First-principles data

Mg2IrAg2 (space group I4/mmm)
functional: DFT (r2SCAN)
total DOS at the Fermi energy calculated with SOC: 0.28 per eV per atom

Cu$_{2}$InLaSn (space group P4/nmm, tetragonal)
functional: DFT (r2SCAN)
total DOS at the Fermi energy calculated with SOC: 0.40 per eV per atom

AgAuMn (space group I4mm, tetragonal)
functional: DFT (r2SCAN)
total DOS at the Fermi energy calculated with SOC: 0.33 per eV per atom

HgGeSe (space group C2/m)
functional: r2SCAN+rVV10
total DOS at the Fermi energy calculated with SOC: 0.11 per eV per atom

ScSe$_{3}$Sn (space group Cmc2$_{1}$, orthorhombic)
functional: r2SCAN+rVV10
total DOS at the Fermi energy calculated with SOC: 0.18 per eV per atom

Ni$_{3}$Pt$_{12}$Zn (space group P4/mmm, tetragonal)
functional: DFT (r2SCAN)
total DOS at the Fermi energy calculated with SOC: 1.15 per eV per atom
binding energy per atom relative to free atoms (SOC included): 4.95 eV atom⁻¹

Sc6AuZn5 (space group Cmmm)
functional: DFT (r2SCAN)
total DOS at the Fermi energy calculated with SOC: 0.66 per eV per atom

Ni$_{2}$Rb$_{2}$S$_{4}$U (space group C2/m, monoclinic)
functional: DFT (r2SCAN)
total DOS at the Fermi energy calculated with SOC: 0.52 per eV per atom

LaMg$_{3}$Sn$_{2}$ (space group C2/m, monoclinic)
functional: DFT (r2SCAN)
total DOS at the Fermi energy calculated with SOC: 0.46 per eV per atom

Ag$_{7}$BiMg$_{2}$Sn$_{2}$ (space group Cmmm, orthorhombic)
functional: DFT (r2SCAN)
total DOS at the Fermi energy calculated with SOC: 0.34 per eV per atom

Ni$_{2}$SbZr (space group P6$_{3}$/mmc, hexagonal)
functional: DFT (r2SCAN)
total DOS at the Fermi energy calculated with SOC: 0.70 per eV per atom

CuNi$_{8}$Pt$_{2}$ (space group C2/m, monoclinic)
functional: DFT (r2SCAN)
total DOS at the Fermi energy calculated with SOC: 1.03 per eV per atom
binding energy per atom relative to free atoms (SOC included): 4.63 eV atom⁻¹

La$_{2}$Pt$_{5}$Si (space group Imm2, orthorhombic)
functional: DFT (r2SCAN)
total DOS at the Fermi energy calculated with SOC: 0.26 per eV per atom
binding energy per atom relative to free atoms (SOC included): 5.82 eV atom⁻¹

Nb2PtSe6 (space group C2/m)
functional: r2SCAN+rVV10
total DOS at the Fermi energy calculated with SOC: 0.35 per eV per atom

AgBr$_{4}$Fr$_{2}$ (space group I4/mmm, tetragonal)
functional: r2SCAN+rVV10
total DOS at the Fermi energy calculated with SOC: 0.47 per eV per atom

Ta5GeSi2 (space group I4/mcm)
functional: DFT (r2SCAN)
total DOS at the Fermi energy calculated with SOC: 0.36 per eV per atom

Mg$_{3}$PtRh$_{2}$Y$_{3}$ (space group P-62m, hexagonal)
functional: DFT (r2SCAN)
total DOS at the Fermi energy calculated with SOC: 0.62 per eV per atom
binding energy per atom relative to free atoms (SOC included): 4.44 eV atom⁻¹

Ba6SbTe2I3 (space group C2/m)
functional: r2SCAN+rVV10
total DOS at the Fermi energy calculated with SOC: 0.38 per eV per atom

NiPt$_{5}$V$_{2}$ (space group Pbam, orthorhombic)
functional: DFT (r2SCAN)
total DOS at the Fermi energy calculated with SOC: 0.93 per eV per atom
binding energy per atom relative to free atoms (SOC included): 5.42 eV atom⁻¹

Ca2Bi4Sb (space group I4/mmm)
functional: r2SCAN+rVV10
total DOS at the Fermi energy calculated with SOC: 0.45 per eV per atom

PdSbU (space group P6$_{3}$/mmc, hexagonal)
functional: DFT (r2SCAN)
total DOS at the Fermi energy calculated with SOC: 0.54 per eV per atom

Sc2Ir4GaAl (space group P4/mmm)
functional: DFT (r2SCAN)
total DOS at the Fermi energy calculated with SOC: 0.08 per eV per atom

AuCd$_{5}$Li$_{6}$ (space group Immm, orthorhombic)
functional: DFT (r2SCAN)
total DOS at the Fermi energy calculated with SOC: 0.29 per eV per atom

BaPd2AuP (space group P4/nmm)
functional: DFT (r2SCAN)
total DOS at the Fermi energy calculated with SOC: 0.57 per eV per atom

Ba6Au2HI3 (space group C2/m)
functional: r2SCAN+rVV10
total DOS at the Fermi energy calculated with SOC: 0.13 per eV per atom

MnPt$_{6}$Y (space group P4/mmm, tetragonal)
functional: DFT (r2SCAN)
total DOS at the Fermi energy calculated with SOC: 0.84 per eV per atom
binding energy per atom relative to free atoms (SOC included): 5.50 eV atom⁻¹

IrNiY$_{3}$ (space group C2/m, monoclinic)
functional: DFT (r2SCAN)
total DOS at the Fermi energy calculated with SOC: 0.81 per eV per atom
binding energy per atom relative to free atoms (SOC included): 5.21 eV atom⁻¹

CuGa$_{5}$Hf (space group P4/mmm, tetragonal)
functional: DFT (r2SCAN)
total DOS at the Fermi energy calculated with SOC: 0.31 per eV per atom

Pd6InBi (space group P4/mmm)
functional: DFT (r2SCAN)
total DOS at the Fermi energy calculated with SOC: 0.16 per eV per atom

Mg2Rh4SnGe (space group P4/mmm)
functional: DFT (r2SCAN)
total DOS at the Fermi energy calculated with SOC: 0.38 per eV per atom

Au$_{5}$BaCaSi$_{2}$ (space group P4/mmm, tetragonal)
functional: DFT (r2SCAN)
total DOS at the Fermi energy calculated with SOC: 0.29 per eV per atom

Ir$_{3}$PtSi$_{4}$Y$_{2}$ (space group P-4m2, tetragonal)
functional: DFT (r2SCAN)
total DOS at the Fermi energy calculated with SOC: 0.36 per eV per atom
binding energy per atom relative to free atoms (SOC included): 6.23 eV atom⁻¹